Calculated properties

[r2SCAN meta-GGA] 9R-barium metasilicate: lattice thermal conductivity along the most conductive direction at 300 K (BTE, r2SCAN) = 5.87 W/m-K
[r2SCAN+rVV10] rubidium lithium zinc sulfide (RbLiZnS2) (I-4m2, No. 119): lattice thermal conductivity along the most conductive direction at 300 K (BTE, r2SCAN) = 4.11 W/m-K, r²SCAN+vdW ratio κph(50 nm grains)/κph(bulk) at 300 K = 60.8 %